Computed values

According to DFT-r2SCAN, Y₂Si (space group P4/nmm) has a ρ of 4.48 g/cm^3, an E_compound − E_competing phases of 101 meV/atom, a cohesive energy Ec of 4.90 eV atom⁻¹ and an electronic DOS g(EF) of 0.59 per eV per atom.
According to DFT-r2SCAN, elpasolite Rb₂NaGaF₆ has a ρ of 4.26 g/cm^3, an E_compound − E_competing phases of -51 meV/atom and a cohesive energy Ec of 4.16 eV atom⁻¹.
At the r2SCAN+rVV10 level, chalcopyrite LiGaTe₂ (space group I4̄2d) shows a ρ of 4.65 g/cm^3, an E_compound − E_competing phases of -20 meV/atom and a cohesive energy Ec of 3.12 eV atom⁻¹.
At the DFT-r2SCAN level, PdTi₅Te₁₀ (space group Cm) shows a ρ of 6.15 g/cm^3, an E_compound − E_competing phases of 35 meV/atom, a cohesive energy Ec of 3.90 eV atom⁻¹ and an electronic DOS g(EF) of 0.35 per eV per atom.